DFT results

| Crystal | Space group | Functional | Volume of the conventional unit cell (10 atoms) [Å³] |
|---|---|---|---|
| ThCr2Si2-type SrCo<sub>2</sub>Si<sub>2</sub> | I4/mmm | SG4 | 158.5 |